Calculated properties

PbSiO4 (F-43m) / r2SCAN / frequency of the lowest Γ-point optical mode (negative values denote imaginary frequencies) -156.6 cm⁻¹
BaAcMnO4 (I4mm) / HSE06 / maximum absolute local magnetic moment on Mn (atomic-sphere integration) 3.53 μB
Dy(0001) grown on GaAs(110), lattice match 2 / r²SCAN+rVV10 / d_min (film–substrate) 2.74 Å / interfacial dipole energy -1.07 eV
Cu3SbTe4 (I-42m, No. 121) / r²SCAN+rVV10 / total magnetic moment per atom 0.00 μB per atom
ordered Sc0.5Al0.5N (Pmc21, No. 26), Hg atom occupying an Al lattice site, substitution level 1/8 / r2SCAN (remark: doubtful: the moment doesn't fit the electron count, so bands are partly filled on this k-mesh) / total magnetization of the cell 0.866 μB / max. atomic spin moment ms 0.170 μB
ordered IrGa0.5Al1.5 (Pmc21, No. 26) / r2SCAN / wavelength of the reflectance dip 470 nm / reflectivity at the dip 41 %
CdGe2ZnO4 (Cmmm, No. 65) / PBEsol / electronic density of states near the Fermi level (within about 0.2 eV) 0.075 states/eV per atom
ScZrSnC (P-6m2), neutral Zr-on-Sc antisite, 32-atom cell, from the pure elements / PBEsol / formation energy E_f -0.39 eV
GeSi3 (P-4m2) / PBEsol / lattice parameter a 3.890 Å / unit cell dimension c 5.490 Å / D_calc 3.136 g/cc / average nearest-neighbor distance ⟨dNN⟩ 2.372 Å / distance from silicon to the closest atom in its first coordination shell 2.363 Å / maximum first-shell Si–neighbour separation r_max 2.398 Å
Cu3TaTe3Se (R3m), holes / r²SCAN+SOC (remark: The undoped crystal's own electrons and holes change the coefficient by 10 μV/K or more up to 10¹⁸ per cm³ at 900 K, and the second set's often at heavier doping and lower temperature too. Those values hang on the gap, and on giving electrons and holes the same relaxation time. r2SCAN usually makes a gap too narrow. HSE06 gives these bands a gap of 1.60 eV) / thermopower S with 1e+18 carriers/cm³ at 900 K 590 uV/K / thermopower S with 1e+19 carriers/cm³ at 900 K 405 uV/K / thermopower S with 1e+20 carriers/cm³ at 900 K 234 uV/K / thermopower S with 1e+21 carriers/cm³ at 900 K 132 uV/K
SnCu4Ca2As3 (P-4m2, No. 115) / r2SCAN / electron occupation of the 3d subshell per copper atom 9.8 / copper 3d band centre (filled states only, Fermi level at zero) -3.25 eV / electron occupation of the 5s subshell per tin atom 1.6 / tin 5s band centre (filled states only, Fermi level at zero) -7.30 eV / electron occupation of the 5p subshell per tin atom 3.0 / tin 5p band centre (filled states only, Fermi level at zero) -3.52 eV
InCoFe2N (P4/mmm, No. 123) / r2SCAN / magnitude of the N quadrupole coupling constant 0.629 MHz / highest N NQR frequency 0.472 MHz
CaRh2In2 (P4/mbm) / r2SCAN / ρλ along the worst axis 20.3 ×10⁻¹⁶ Ω m²
B2AsP (P-4m2, No. 115) / r2SCAN / electron occupation of the 2p subshell per boron atom 2.7 / electron occupation of the 4s subshell per arsenic atom 1.3 / occupied As 4s band centre relative to the VBM -12.32 eV / electron occupation of the 4p subshell per arsenic atom 3.1 / occupied As 4p band centre relative to the VBM -4.82 eV / electron occupation of the 3p subshell per phosphorus atom 3.2
melt-quenched amorphous Al0.49Si0.28Hf0.23O0.823N0.621 / r²SCAN+rVV10 (remark: a learned potential made the glass) / material density 4.96 g/cc
U2Ba3O7 (C2, No. 5) / r²SCAN+U shifted to the HSE06 gap / static index of refraction (electronic only) 2.08 / clamped-ion dielectric permittivity ε(∞) 4.31 / n(589 nm) 2.29 / birefringence in the long-wavelength limit 0.014 / Δn(589 nm) 0.116 / direct-transition absorption onset at α = 1 × 10⁴ cm⁻¹ 2.06 eV